Calculated properties

| Crystal | Space group | System | Method | Maximum PF/τ at 300 K [×10¹⁰ W/(m K² s)] | Maximum PF/τ at 600 K [×10¹⁰ W/(m K² s)] | Maximum PF/τ at 900 K [×10¹⁰ W/(m K² s)] |
|---|---|---|---|---|---|---|
| tellurium(IV) oxide | #2 | conduction-band electrons | HSE06+SOC | 13 | 29 | 38 |